HSE run on calcite-type gallium borate finished: cell volume (hexagonal axes) = 257.4 Å³, number of formula units Z = 6
r2SCAN+rVV10 run on sanbornite (barium disilicate) finished: unit cell volume (Z = 4) = 474.9 Å³
r2SCAN+D3(BJ) run on TeBr3 (space group Cm, no. 8) finished: unit cell volume = 550.9 Å³, number of atoms in the cell = 16
r²SCAN run on YNi2Ga intermetallic (space group P6_3/mmc, no. 194) finished: cell volume V = 130.6 Å³, number of formula units Z = 2
MACE-MPA-0 (machine-learned potential) run on BaYLi2O5 (space group P4/mmm) (remark: doubtful: it relaxed to a cell whose proportions differ from the given one's by over 8%) finished: cell volume V = 112.7 Å³, number of atoms in the cell = 9
HSE run on cubic zinc nitride finished: conventional cell volume (Z = 16) = 924.8 Å³, volume per atom = 11.56 Å³
r²SCAN run on palladium fluoride Pd3F8 (space group C2/m, no. 12) finished: volume of the conventional unit cell (Z = 2) = 312.0 Å³, volume per atom = 14.18 Å³
r2SCAN+U run on beta-titanium trichloride finished: unit cell volume = 212.8 Å³, number of atoms in the cell = 8